{"compound": "β-lanthanum disulfide", "system": "P-for-S substitution (P_S), site 4c at 0.39 0.25 0.14, in the growth that favours it most", "method": "r²SCAN with HSE06 band edges", "remark": "further charges may be stable", "formation energy with Fermi level at valence band top (charge +2) [eV]": 1.83, "formation energy with Fermi level at valence band top (charge +1) [eV]": 1.42, "formation energy with Fermi level at valence band top (charge -1) [eV]": 2.00}
{"compound": "Ag₂MgS₄Si", "space_group": "I-4", "system": "missing Mg atom (v_Mg), in the growth that favours it most", "method": "r²SCAN with HSE06 band edges", "remark": "further charges may be stable", "formation energy with Fermi level at valence band top (charge +1) [eV]": 1.87, "formation energy with Fermi level at valence band top (charge 0) [eV]": 1.84, "formation energy with Fermi level at valence band top (charge -2) [eV]": 3.47}
{"compound": "BeLiP", "space_group": "P4/nmm", "system": "Be interstitial (Beᵢ), in the growth that favours it most", "method": "r²SCAN with HSE06 band edges", "remark": "further charges may be stable", "formation energy with Fermi level at valence band top (charge +2) [eV]": 0.89, "formation energy with Fermi level at valence band top (charge +1) [eV]": 2.28, "formation energy with Fermi level at valence band top (charge 0) [eV]": 3.86, "formation energy with Fermi level at valence band top (charge -1) [eV]": 5.03, "formation energy with Fermi level at valence band top (charge -2) [eV]": 7.19}
{"compound": "BiCr₄O₁₄Rb", "space_group": "P2₁/c", "system": "interstitial H atom (Hᵢ), in equilibrium with the phases into which the crystal would decompose", "method": "r²SCAN with HSE06 band edges", "formation energy with Fermi level at valence band top (charge +1) [eV]": -1.28, "formation energy with Fermi level at valence band top (charge 0) [eV]": 0.88}
{"compound": "beta-TaON", "space_group": "P21/c", "system": "W on Ta's site, in the growth that favours it most", "method": "r²SCAN with HSE06 band edges", "formation energy with Fermi level at valence band top (charge -1) [eV]": 4.17}
{"compound": "BaGa₂Se₄", "space_group": "Cccm", "system": "Br-for-Se substitution (Br_Se), site 8l at 0.24 0.91 0, in the growth that favours it most", "method": "r²SCAN+rVV10 with HSE06 band edges", "formation energy with Fermi level at valence band top (charge +1) [eV]": -0.51, "formation energy with Fermi level at valence band top (charge -1) [eV]": 4.36}
{"compound": "Ca6GaN5", "space_group": "P63/mcm", "system": "Pr on Ca's site, in the growth that favours it most", "method": "r²SCAN with HSE06 band edges", "formation energy with Fermi level at valence band top (charge +1) [eV]": -1.27, "formation energy with Fermi level at valence band top (charge 0) [eV]": 0.34}
{"compound": "FNa₅O₁₆Pr₄Si₄", "space_group": "I-4", "system": "N-for-O substitution (N_O), site 8g at 0.05 0.18 0.22, in the growth that favours it most", "method": "r²SCAN with HSE06 band edges", "formation energy with Fermi level at valence band top (charge 0) [eV]": 2.21, "formation energy with Fermi level at valence band top (charge -1) [eV]": 4.80}
{"compound": "barium hexafluorosilicate", "space_group": "R-3m", "system": "B-for-Si substitution (B_Si), in the growth that favours it most", "method": "r²SCAN with HSE06 band edges", "formation energy with Fermi level at valence band top (charge +1) [eV]": 1.64, "formation energy with Fermi level at valence band top (charge 0) [eV]": 2.68, "formation energy with Fermi level at valence band top (charge -1) [eV]": 5.17}
{"compound": "ullmannite-type IrSbSe", "space_group": "P213", "system": "Se vacancy, in the growth that favours it most", "method": "r²SCAN with HSE06 band edges", "remark": "further charges may be stable", "formation energy with Fermi level at valence band top (charge +2) [eV]": 1.73, "formation energy with Fermi level at valence band top (charge +1) [eV]": 2.22, "formation energy with Fermi level at valence band top (charge 0) [eV]": 2.81, "formation energy with Fermi level at valence band top (charge -1) [eV]": 4.38}
{"compound": "ordered Mg₀.₅Cd₀.₅Se", "space_group": "P3m1", "system": "Se antisite on the Cd site (Se_Cd), in the growth that favours it most", "method": "r²SCAN+rVV10 with HSE06 band edges", "remark": "further charges may be stable", "formation energy with Fermi level at valence band top (charge +2) [eV]": 0.74, "formation energy with Fermi level at valence band top (charge +1) [eV]": 1.03, "formation energy with Fermi level at valence band top (charge 0) [eV]": 1.75, "formation energy with Fermi level at valence band top (charge -1) [eV]": 3.58, "formation energy with Fermi level at valence band top (charge -2) [eV]": 5.39}
{"compound": "Ac₂Cs₂Se₆Zr", "space_group": "C2/m", "system": "Cr-for-Zr substitution (Cr_Zr), in the growth that favours it most", "method": "r²SCAN+rVV10 with HSE06 band edges", "formation energy with Fermi level at valence band top (charge +3) [eV]": 1.38, "formation energy with Fermi level at valence band top (charge +2) [eV]": 1.21, "formation energy with Fermi level at valence band top (charge +1) [eV]": 1.27, "formation energy with Fermi level at valence band top (charge 0) [eV]": 2.00, "formation energy with Fermi level at valence band top (charge -1) [eV]": 2.46, "formation energy with Fermi level at valence band top (charge -2) [eV]": 4.99}
{"compound": "calcite-type zinc carbonate", "system": "interstitial Li atom (Liᵢ), in the growth that favours it most", "method": "r²SCAN with HSE06 band edges", "remark": "further charges may be stable", "formation energy with Fermi level at valence band top (charge +1) [eV]": -1.00, "formation energy with Fermi level at valence band top (charge 0) [eV]": 3.48}
{"compound": "Ga₂InSb₃", "space_group": "Cc", "system": "missing Ga atom (v_Ga), site 4a at 0.5 0.25 1.0, in the growth that favours it most", "method": "r²SCAN+rVV10 with HSE06 band edges", "remark": "further charges may be stable", "formation energy with Fermi level at valence band top (charge 0) [eV]": 2.31, "formation energy with Fermi level at valence band top (charge -3) [eV]": 2.83}
{"compound": "beta-silicon triboride", "system": "Ge-for-Si substitution (Ge_Si), site 8i at 0.23 0.25 0.56, in the growth that favours it most", "method": "r²SCAN with HSE06 band edges", "formation energy with Fermi level at valence band top (charge 0) [eV]": 0.06}
{"compound": "barium metaniobate", "space_group": "Pbam", "system": "missing Ba atom (v_Ba), in the growth that favours it most", "method": "r²SCAN with HSE06 band edges", "formation energy with Fermi level at valence band top (charge +2) [eV]": 2.20, "formation energy with Fermi level at valence band top (charge +1) [eV]": 2.82, "formation energy with Fermi level at valence band top (charge -2) [eV]": 5.28}